Simulation summary

| Compound | Symmetry | Case | Theory | Remark | Result | experiment |
|---|---|---|---|---|---|---|
| tetragonal Ga$_{2}$AlBAs$_{4}$ | No. 111 | - | PET-OMAD-S (machine-learned potential) | - | frequency of the lowest Γ-point optical mode (negative values denote imaginary frequencies) 70.26 cm-1; directionally averaged linear coefficient of thermal expansion (CTE) at 300 K 6.226 ppm/°C; average Grüneisen parameter at 300 K 0.778; constant-pressure heat capacity at 300 K 177.04 J/(mol K); S(298.15 K) 230.96 J/(mol K) | - |
| trigonal Nb$_{2}$C | No. 164 | - | PBEsol+DMFT | - | Sommerfeld coefficient 2.946 mJ/(mol K²) | Nb2C (orthorhombic): Sommerfeld coefficient = 0.84 mJ/(mol K²) (low-temperature specific heat) |
| monoclinic RbMn$_{5}$Se$_{8}$ | No. 12 | - | r2SCAN | - | hull distance 16 meV/atom; cohesive energy of the solid 3.52 eV per atom; DOS(E$_{F}$) 0.45 per eV per atom; Sommerfeld constant without mass enhancement 15.0 mJ/(mol K²); crystallographic density D$_{x}$ 5.19 g cm⁻³ | - |
| tetragonal Zr$_{4}$PdGa | No. 97 | - | r2SCAN | - | hull distance 23 meV/atom; cohesive energy of the solid 5.44 eV per atom; DOS(E$_{F}$) 1.01 per eV per atom; Sommerfeld constant without mass enhancement 14.28 mJ/(mol K²); crystallographic density D$_{x}$ 7.41 g cm⁻³ | - |
| melt-quenched amorphous Zn$_{0.41}$Sn$_{0.32}$Ga$_{0.27}$O$_{1.455}$ | - | - | r2SCAN+rVV10 | a learned potential made the glass | lattice vibrational entropy at 300 K 2.51 k_B per atom; phonon zero-point energy 65.6 meV/atom | - |
| tetragonal Hf$_{5}$Mn$_{4}$Ru | No. 123 | - | PBEsol+DMFT | - | Sommerfeld coefficient 41.05 mJ/(mol K²) | - |
| monoclinic Ca$_{2}$GeVO$_{6}$ | No. 14 | element: Ge | harmonic phonons in HSE06 (with PBEsol+U's Born charges) | - | HSE06 ratio of the top to the bottom of the first phonon gap (1 if gapless) 1.14; ZPE (HSE06) 67.4 meV/atom; S$_{vib}$ (298 K, HSE06) 178 J/(mol K); heat capacity at 298 K in the harmonic approximation (HSE06) 191 J/(mol K); Ge phonon band center from HSE06 275 cm-1; average Ge force constant calculated with the HSE06 hybrid functional 399 N/m | - |
| orthorhombic Ba$_{2}$ZnAs$_{2}$ | No. 72 | - | r2SCAN, harmonic, at constant volume | - | lattice specific heat at 298 K in the harmonic approximation (r2SCAN) 121.5 J/(mol K) | - |
| trigonal SrY$_{3}$Al$_{8}$ | No. 156 | - | r2SCAN | - | hull distance 48 meV/atom; cohesive energy of the solid 4.04 eV per atom; DOS(E$_{F}$) 0.59 per eV per atom; Sommerfeld constant without mass enhancement 16.6 mJ/(mol K²); crystallographic density D$_{x}$ 3.76 g cm⁻³ | - |
| CaRhCoP2 | I-4m2 | at 16 GPa | PBEsol+DMFT | - | Sommerfeld coefficient 8.870 mJ/(mol K²) | - |
| Ba3ZnSi3 | Imm2 | - | r2SCAN | - | hull distance 12 meV/atom; cohesive energy of the solid 3.58 eV per atom; DOS(E$_{F}$) 0.21 per eV per atom; Sommerfeld constant without mass enhancement 3.43 mJ/(mol K²); crystallographic density D$_{x}$ 4.49 g cm⁻³ | - |
| LaAuO2 | P63/mmc | - | r2SCAN | - | molar heat capacity at constant volume at 50 K 30.8 J/(mol K); molar heat capacity at constant volume at 100 K 50.4 J/(mol K); molar heat capacity at constant volume at 200 K 74.0 J/(mol K); molar heat capacity at constant volume at 298 K 85.2 J/(mol K); molar heat capacity at constant volume at 600 K 95.6 J/(mol K); molar heat capacity at constant volume at 1000 K 98.0 J/(mol K) | - |
| cubic NbFeCoIn | No. 216 | - | r2SCAN | - | hull distance 128 meV/atom; cohesive energy of the solid 4.59 eV per atom; DOS(E$_{F}$) 0.42 per eV per atom; Sommerfeld constant without mass enhancement 3.96 mJ/(mol K²); crystallographic density D$_{x}$ 9.02 g cm⁻³ | - |
| orthorhombic MgCoSn$_{2}$ | No. 63 | - | PBEsol+DMFT | - | Sommerfeld coefficient 4.776 mJ/(mol K²) | - |
| tetragonal Pb$_{2}$VO$_{4}$ | No. 139 | - | PBEsol+DMFT | - | Sommerfeld coefficient 36.092 mJ/(mol K²) | - |
| cubic RhGaSb | No. 216 | - | PBEsol+DMFT | - | Sommerfeld coefficient 2.865 mJ/(mol K²) | - |
| A15 Cr$_{3}$Ge | - | - | PBEsol+DMFT | - | Sommerfeld coefficient 9.136 mJ/(mol K²) | - |
| orthorhombic SrLaAgTe$_{2}$Se | No. 63 | - | r2SCAN+rVV10 | - | molar heat capacity at constant volume at 50 K 80.4 J/(mol K); molar heat capacity at constant volume at 100 K 124.8 J/(mol K); molar heat capacity at constant volume at 200 K 142.8 J/(mol K); molar heat capacity at constant volume at 298 K 146.4 J/(mol K); molar heat capacity at constant volume at 600 K 148.8 J/(mol K); molar heat capacity at constant volume at 1000 K 149.4 J/(mol K) | - |
| a-Ti$_{33}$Zr$_{67}$ | - | - | r2SCAN | a learned potential made the glass; some cells are partly ordered | Fermi-level density of states 1.2 per eV per atom; bare Sommerfeld coefficient 3.5 ×10⁻⁴ k_B/K per atom | - |
| orthorhombic Sc$_{2}$Mg$_{3}$Hf$_{2}$ | No. 65 | - | r2SCAN | - | hull distance 62 meV/atom; cohesive energy of the solid 3.67 eV per atom; DOS(E$_{F}$) 0.84 per eV per atom; Sommerfeld constant without mass enhancement 13.86 mJ/(mol K²); crystallographic density D$_{x}$ 5.27 g cm⁻³; formation energy with SOC 0.037 eV per atom | - |
| monoclinic NbW$_{5}$ | No. 12 | - | PBEsol+DMFT | - | Sommerfeld coefficient 5.970 mJ/(mol K²) | - |
| monoclinic Ca$_{2}$PtGe | No. 11 | - | r2SCAN | - | hull distance 58 meV/atom; cohesive energy of the solid 4.30 eV per atom; DOS(E$_{F}$) 0.31 per eV per atom; Sommerfeld constant without mass enhancement 2.88 mJ/(mol K²); crystallographic density D$_{x}$ 5.83 g cm⁻³; formation energy with SOC -0.851 eV per atom | - |
| monoclinic Ca$_{2}$Rh$_{2}$Zn | No. 15 | (100)-oriented surface, t$_{film}$ = 14.1 Å | PBEsol+DMFT | - | Sommerfeld coefficient 4.740 mJ/(mol K²) | - |
| cubic ordered Mg$_{0.25}$Cd$_{0.75}$Te | No. 215 | - | r2SCAN+rVV10 | - | S$_{vib}$(50 K) 19.4 J/(mol K); S$_{vib}$(100 K) 41.6 J/(mol K); S$_{vib}$(200 K) 71.4 J/(mol K); S$_{vib}$(298 K) 90.2 J/(mol K); S$_{vib}$(600 K) 124.4 J/(mol K); S$_{vib}$(1000 K) 149.8 J/(mol K) | - |